DFT results

With r2SCAN, we obtain for PtInGa4 (P21/m) an electric field gradient Vzz at In of 12.4 ×10²¹ V/m², a η of the EFG at In of 0.88, an absolute value of the nuclear quadrupole coupling constant of indium of 232 MHz and an In NQR frequency ν_NQR (highest line) of 36.1 MHz.
Calculations on La6PtSn2 (P-62m) with r2SCAN yield an electric field gradient Vzz at Sn of 3.53 ×10²¹ V/m² and a η of the EFG at Sn of 0.26.
Calculations on Ag3GaGe4Sr2 (P-4m2, tetragonal) with r2SCAN yield an electric field gradient Vzz at Sr of 2.49 ×10²¹ V/m², a η of the EFG at Sr of 0.60, an absolute value of the nuclear quadrupole coupling constant of strontium of 18.4 MHz, a Sr NQR frequency ν_NQR (highest line) of 2.97 MHz, an electric field gradient Vzz at Ga of -3.65 ×10²¹ V/m² and a η of the EFG at Ga of 0.00.
Calculations on AgAu6Al2 (Amm2) with r2SCAN yield an electric field gradient Vzz at Ag of -4.80 ×10²¹ V/m², a η of the EFG at Ag of 0.28, an electric field gradient Vzz at Al of 2.34 ×10²¹ V/m², a η of the EFG at Al of 0.75, an absolute value of the nuclear quadrupole coupling constant of aluminum of 8.30 MHz and an Al NQR frequency ν_NQR (highest line) of 2.29 MHz.
Calculations on AcNi2PaSi2 (P-3m1, trigonal) with r2SCAN yield an electric field gradient Vzz at Ac of -35.7 ×10²¹ V/m², a η of the EFG at Ac of 0.00, an electric field gradient Vzz at Ni of 6.77 ×10²¹ V/m², a η of the EFG at Ni of 0.00, an absolute value of the nuclear quadrupole coupling constant of nickel of 26.5 MHz and a Ni NQR frequency ν_NQR (highest line) of 13.3 MHz.
With r2SCAN, we obtain for Ga2MnTi2 (P4/mbm, tetragonal) an electric field gradient Vzz at Ti of -2.22 ×10²¹ V/m², a η of the EFG at Ti of 0.12, an absolute value of the nuclear quadrupole coupling constant of titanium of 13.3 MHz, a Ti NQR frequency ν_NQR (highest line) of 2.84 MHz, an electric field gradient Vzz at Mn of 2.78 ×10²¹ V/m² and a η of the EFG at Mn of 0.00.
Calculations on C8H12BGaIN4S2 (C2/m) with r2SCAN+rVV10 yield an electric field gradient Vzz at I of 49.7 ×10²¹ V/m², a η of the EFG at I of 0.08, an absolute value of the nuclear quadrupole coupling constant of iodine of 827 MHz and an I NQR frequency ν_NQR (highest line) of 248 MHz.
With r2SCAN, we obtain for BaO4PRb (Pnma, orthorhombic) an electric field gradient Vzz at Rb of 3.22 ×10²¹ V/m², a η of the EFG at Rb of 0.46, an absolute value of the nuclear quadrupole coupling constant of rubidium of 10.4 MHz, a Rb NQR frequency ν_NQR (highest line) of 5.38 MHz, an electric field gradient Vzz at Ba of -7.41 ×10²¹ V/m² and a η of the EFG at Ba of 0.53.
Calculations on GeLi2MnO4 (Pmn21, orthorhombic) with r2SCAN+U yield an electric field gradient Vzz at Li of -0.022 ×10²¹ V/m², a η of the EFG at Li of 0.54, an absolute value of the nuclear quadrupole coupling constant of lithium of 0.022 MHz, a Li NQR frequency ν_NQR (highest line) of 0.011 MHz, an electric field gradient Vzz at Mn of -3.25 ×10²¹ V/m² and a η of the EFG at Mn of 0.44.
Calculations on Al3PtSi2Zr3 (P-62m, hexagonal) with r2SCAN yield an electric field gradient Vzz at Zr of 1.31 ×10²¹ V/m², a η of the EFG at Zr of 0.60, an absolute value of the nuclear quadrupole coupling constant of zirconium of 5.57 MHz, a Zr NQR frequency ν_NQR (highest line) of 1.58 MHz, an electric field gradient Vzz at Al of -1.52 ×10²¹ V/m² and a η of the EFG at Al of 0.29.
With r2SCAN, we obtain for AlCuS3Sr (P21/m, monoclinic) an electric field gradient Vzz at Sr of -3.05 ×10²¹ V/m², a η of the EFG at Sr of 0.51, an absolute value of the nuclear quadrupole coupling constant of strontium of 22.5 MHz, a Sr NQR frequency ν_NQR (highest line) of 3.67 MHz, an electric field gradient Vzz at Cu of -1.19 ×10²¹ V/m² and a η of the EFG at Cu of 0.84.
With r2SCAN+rVV10, we obtain for AsBi5Sr8 (I-4, tetragonal) an electric field gradient Vzz at As of 4.75 ×10²¹ V/m², a η of the EFG at As of 0.00, an absolute value of the nuclear quadrupole coupling constant of arsenic of 35.7 MHz and an As NQR frequency ν_NQR (highest line) of 17.9 MHz.
Calculations on In5Sc6Zn (Cmmm, orthorhombic) with r2SCAN yield an electric field gradient Vzz at Zn of -3.80 ×10²¹ V/m², a η of the EFG at Zn of 0.02, an absolute value of the nuclear quadrupole coupling constant of zinc of 11.2 MHz and a Zn NQR frequency ν_NQR (highest line) of 3.36 MHz.
With r2SCAN, we obtain for GeMnNb (Pnma, orthorhombic) an electric field gradient Vzz at Nb of -2.19 ×10²¹ V/m², a η of the EFG at Nb of 0.72, an absolute value of the nuclear quadrupole coupling constant of niobium of 17.0 MHz, a Nb NQR frequency ν_NQR (highest line) of 2.71 MHz, an electric field gradient Vzz at Mn of 1.79 ×10²¹ V/m² and a η of the EFG at Mn of 0.42.
With r2SCAN+U, we obtain for Na4NiO6Ru (C2, monoclinic) an electric field gradient Vzz at Ni of -3.69 ×10²¹ V/m², a η of the EFG at Ni of 0.10, an absolute value of the nuclear quadrupole coupling constant of nickel of 14.5 MHz, a Ni NQR frequency ν_NQR (highest line) of 7.24 MHz, an electric field gradient Vzz at Ru of 3.50 ×10²¹ V/m² and a η of the EFG at Ru of 0.73.
Calculations on AlCa2MnO6 (P21/c, monoclinic) with r2SCAN+U yield an electric field gradient Vzz at Ca of 1.54 ×10²¹ V/m², a η of the EFG at Ca of 0.99, an absolute value of the nuclear quadrupole coupling constant of calcium of 1.52 MHz, a Ca NQR frequency ν_NQR (highest line) of 0.292 MHz, an electric field gradient Vzz at Mn of 0.17 ×10²¹ V/m² and a η of the EFG at Mn of 0.91.